With r²SCAN+rVV10, we obtain for PbSrO$_{2}$ (No. 11) a total spin moment of 0.00 μB/formula unit.
Calculations on NiAgCaF$_{6}$ (No. 15) with r²SCAN+U yield a magnetic moment per formula unit of 1.00 μB.